First-principles data

Q: What does HSE06 hybrid DFT give for an oxygen vacancy defect (Vac_O) in non-crystalline SiNO (atomic ratio Si:N:O = 40:40:20) (site-averaged) (remark: this method missed its lab check in oxides; a learned potential made the glass; only 6 of 12 sites gave a value)?
A: The energy separation from the vertical +1 → +2 level up to the conduction band edge is 5.23 eV.